Calculated properties

Cu2Au8Al [No. 12]
functional: DFT-r2SCAN
mean net atomic charge of Cu from Bader analysis: 0.40 e
mean net atomic charge of Au from Bader analysis: -0.33 e
mean net atomic charge of Al from Bader analysis: 1.81 e

YScTeO6 [P-31c]
functional: DFT-r2SCAN
distance to the convex hull: 33 meV per atom
cohesive energy of the solid: 5.76 eV/atom
calculated density: 5.11 g cm⁻³
ΔEf with SOC: -2.702 eV/atom

La3SbO3 [No. 12], point defect F_O, 4i position, fractional coordinates 0.31, 0, 0.59
functional: r2SCAN with HSE06 band edges
(0/+) CTL above the VBM: 0.59 eV
(0/+) CTL below the CBM: 0.70 eV
(-/0) CTL above the VBM: 0.85 eV
(-/0) CTL below the CBM: 0.45 eV

Mo2PtCu [Pmm2]
functional: DFT-PBEsol
density of states N(E) averaged over approximately EF ± 0.2 eV: 0.591 states/eV per atom
mean Fermi velocity ⟨vF⟩: 3.723 10⁵ m/s
G_Hill: 85.28 GPa
VRH Young's modulus: 231.1 GPa
ħω_p (directional average): 4.587 eV
orientation-averaged ρλ product: 11.81 10⁻¹⁶ Ω m²

NpI3Br [No. 63]
functional: DFT-HSE06
computed band gap Eg: 1.86 eV

Ba2CdUO6 [No. 225]
functional: r2SCAN with spin–orbit coupling
Seebeck coefficient at zero doping and 900 K with 1/τ(E) ∝ DOS(E): 990 μV K⁻¹

Pt3Te2 [No. 155]
functional: revTPSS
formation energy from the elements: -0.17 eV/atom

Au3ZnSb2 [No. 139]
functional: DFT-r2SCAN
σ_abs/V for a small spherical nanoparticle in water at λ = 400–700 nm: 9.8 μm²/μm³
σ_abs/V for a small spherical nanoparticle in water at λ = 700–1350 nm: 2.0 μm²/μm³

Li10Zn4O9 [No. 137]
functional: DFT-r2SCAN
in-plane electron effective mass m*ab: 0.59 m₀
electron effective mass along c: 0.49 m₀

Ti2O(PO4)2 [P-1], at 300 K
functional: DFT-r2SCAN
median speed of heat-carrying phonons along the highest-κ direction: 2.4 km s⁻¹

Ba3Zn2As4 [No. 12]
functional: r2SCAN+rVV10, from the Fermi surface
mean free-carrier plasma frequency ωpl: 0.97 eV

Zn2PCl2 [No. 12]
functional: DFT (LDA)
hole effective mass (harmonic mean over directions): 0.646 m₀

C16H14S4 [P21/c]
functional: DFT-HSE06
computed band gap Eg: 2.86 eV

Zn5Se4S [No. 160], point defect S_Zn, 3a site at (0, 0, 0.6)
functional: DFT-HSE06
remark: further charges may be stable
(0/+) CTL above the VBM: 0.37 eV
(0/+) CTL below the CBM: 2.09 eV
(2-/0) CTL above the VBM: 1.74 eV
(2-/0) CTL below the CBM: 0.71 eV

Ca2ZnBiN [No. 123]
functional: DFT-r2SCAN
CIE 1976 lightness: 68
CIELAB a* (+ red, − green): -2
b* (CIELAB color): -5
C* (CIELAB color): 5

paraelectric SbSI [No. 62], cell and ions relaxed in r2SCAN+rVV10
functional: r2SCAN+rVV10 with independent particles and HSE06's gap, where absorption reaches 1 per μm
remark: by direct transitions alone, 0.16 eV above the indirect gap
computed opt. band gap: 2.42 eV
experiment: optical gap = 1.95 eV (paraelectric, 300 K, optical absorption edge)